First-principles data

According to r2SCAN meta-GGA, strontium bismuth palladium oxide (Sr2BiPdO6) (P2_1/c, monoclinic) has a Bi quadrupolar coupling constant CQ (absolute value) of 30.2 MHz and a highest zero-field quadrupole resonance frequency of the Bi nuclei of 4.84 MHz. At the r2SCAN meta-GGA level, the Au-Sn compound Au4Sn3 (I4/mmm, tetragonal) (remark: without LO-TO splitting) shows a top zone-centre optical mode of 120 cm⁻¹. According to r2SCAN meta-GGA, iron cobalt phosphide (FeCoP2) (Pmn2_1, orthorhombic) has a Vzz at the Fe nucleus of 1.70 ×10²¹ V/m², a Fe quadrupolar asymmetry parameter ηQ of 0.89, a Vzz at the Co nucleus of 1.25 ×10²¹ V/m², a Co quadrupolar asymmetry parameter ηQ of 0.72, a Co quadrupolar coupling constant CQ (absolute value) of 12.7 MHz and a highest zero-field quadrupole resonance frequency of the Co nuclei of 2.57 MHz. At the DFT (PBEsol) level, the Ti-Pt-Al compound TiPt2Al4 (R-3m, rhombohedral) (-1.5% (11-20) biaxial strain) shows a cell volume per atom of 15.3 A^3/atom. According to r2SCAN+rVV10, Cs2EuBr2Cl2 (I4/mmm, tetragonal) has a magnetization of 0.29 T. According to r2SCAN meta-GGA, sodium gold aluminum selenide (NaAuAl2Se4) (I-4, tetragonal) has an orientationally averaged electronic relative permittivity εr,∞ of 5.982 and a long-wavelength index of refraction (isotropic average) of 2.446. According to DFT (PBEsol), the Ni-Ag-Ga compound Ni3Ag3Ga2 (Pmmm, orthorhombic) (constrained to the Ni3Cu3Ga2 lattice) has a N(E) within ~0.2 eV of EF of 0.375 states/eV per atom, a G_VRH of 100.7 GPa, a Hill-averaged Young's modulus of 275.2 GPa, a Voigt-Reuss-Hill Poisson ratio ν_VRH of 0.367, a speed of sound (longitudinal, polycrystalline) of 6.414 km s⁻¹ and a shear sound speed (polycrystalline) of 2.942 km s⁻¹. At the r2SCAN meta-GGA level, palladium oxide (Pd2O3) (Cmmm, orthorhombic) shows an ε2 at 3 eV excluding the intraband (Drude) term of 12 and an ε2 at 5 eV excluding the intraband (Drude) term of 5.5. At the r2SCAN meta-GGA level, zirconium nickel arsenide (Zr7Ni2As8) (Pm, monoclinic) shows a compression modulus of 110 GPa. At the r2SCAN+U level, Y2Co(SO4)2(TeO3)2 (P-1) shows a Weiss constant θ of -2.2 K. At the r2SCAN+U level, orthorhombic GdCrO3 (calculated at 600 K) shows a frequency ω at which the normalized cumulative κL of 100 nm grains reaches 50% of 71 cm⁻¹ and a frequency ω at which the normalized cumulative κL of 100 nm grains reaches 90% of 296 cm⁻¹. According to r2SCAN+D3(BJ), ordered In0.25Ga0.75Te0.5Se0.5 (R3m, rhombohedral) (+1% (0001) biaxial strain) has a strain component in the direction normal to (0001) of -0.699 %.